We ran hybrid DFT (HSE06) on AgCrMn3O8 [C2/m, No. 12] and found that its net moment is 0.00 μB per formula unit.
We ran HSE06+D3 on Rb2TiBr4F2 [I4/mmm, No. 139] and found that its net moment is 0.00 μB per formula unit.
When ScSbNi2O6 [R3] is calculated with DFT (LDA) (remark: not the ground state), the net moment is 4.0 μB per formula unit.
We ran hybrid DFT (HSE06) on Fe5Co6Ga [Immm, No. 71] and found that its net moment is 25.00 μB per formula unit.
When nickel gallate (NiGa2O4) [P-3m1, No. 164] is calculated with LDA+U (remark: another spin order may be lower), the net moment is 2.00 μB per formula unit.
We ran DFT (r2SCAN) on RuNiPt2 [P4/mmm] (remark: another spin order may be lower) and found that its net moment is 1.93 μB per formula unit.
We ran r2SCAN+rVV10 on SrLa2Ga5 [R-3m] and found that its net moment is 0.00 μB per formula unit.
We ran DFT-PBEsol on PbRuO3 [Pm-3m, No. 221] (remark: another spin order may be lower) and found that its net moment is 1.21 μB per formula unit.
We ran r2SCAN+U on CsCuO [Ibca, No. 73] and found that its net moment is 0.00 μB per formula unit.
When TiIrZn [P-3m1, No. 164] is calculated with DFT (r2SCAN), the net moment is 0.00 μB per formula unit.
We ran DFT (r2SCAN) on MoPd6Al [P4/mmm, No. 123] and found that its net moment is 0.00 μB per formula unit.
We ran r2SCAN+rVV10 on Cu3Te2Se [Imm2, No. 44] and found that its net moment is 0.00 μB per formula unit.
We ran r2SCAN+rVV10 on Rb2CuBr3Cl [Amm2, No. 38] (remark: not the ground state) and found that its net moment is 1.00 μB per formula unit.
We ran DFT (r2SCAN) on Co3Si [Pm-3m] and found that its net moment is 4.45 μB per formula unit.
We ran DFT (r2SCAN) on Tc3O8 [Pmma] and found that its net moment is 0.05 μB per formula unit.
We ran DFT (r2SCAN) on Rb2PuO4 [I4/mmm, No. 139] and found that its net moment is 0.00 μB per formula unit.
We ran r2SCAN+rVV10 on chalcopyrite LiInS2 [I-42d] and found that its net moment is 0.00 μB per formula unit.
When La4IrCu2Si3HCl [P3m1, No. 156] is calculated with DFT-PBEsol (remark: the magnetic order is undecided), the net moment is 0.47 μB per formula unit.
We ran r2SCAN+rVV10 on PbCe2Br8 [C2/m, No. 12] and found that its net moment is 0.00 μB per formula unit.
When Tl2SnBr6 [Fm-3m, No. 225] is calculated with DFT (r2SCAN), the net moment is 0.00 μB per formula unit.
When Zr5Pb3Sn [P6_3/mcm, No. 193] is calculated with DFT (r2SCAN), the net moment is 0.00 μB per formula unit.
When VW4 [R-3m, No. 166] is calculated with DFT (r2SCAN), the net moment is 0.00 μB per formula unit.
We ran DFT-PBE on Fe2GeO [Cmmm, No. 65] (remark: another spin order may be lower) and found that its net moment is 4.96 μB per formula unit.
We ran DFT (r2SCAN) on Ta2CrRu [Fm-3m, No. 225] and found that its net moment is 0.00 μB per formula unit.
We ran r2SCAN+rVV10 on K2ZnTe2 [Ibam, No. 72] and found that its net moment is 0.00 μB per formula unit.
When ScW2C3 [P6_3/mmc, No. 194] is calculated with DFT-PBEsol, the net moment is 0.00 μB per formula unit.
When D03-ordered triiron aluminide is calculated with MS2, the net moment is 6.74 μB per formula unit.
We ran DFT (r2SCAN) on Ni6IrZn3Ga2 [P1, No. 1] and found that its net moment is 0.00 μB per formula unit.
When OsHBr2Cl4 [C2/m, No. 12] is calculated with HSE06+D3 (remark: another spin order may be lower), the net moment is 3.00 μB per formula unit.
When KGdS2 [R-3m, No. 166] is calculated with mBEEF (remark: other calculations of this phase find no net moment), the net moment is 7.0 μB per formula unit.
We ran r2SCAN+rVV10 on boron monoselenide (BSe) [R-3m, No. 166] and found that its net moment is 0.00 μB per formula unit.
We ran DFT (r2SCAN) on CsCuHfS3 [Pnma] and found that its net moment is 0.00 μB per formula unit.